First-principles data

r2SCAN+rVV10 predicts that ML arsenene supported on Cd (10-10) has an E_vac(with sheet) − E_vac(without sheet) of 0.064 eV.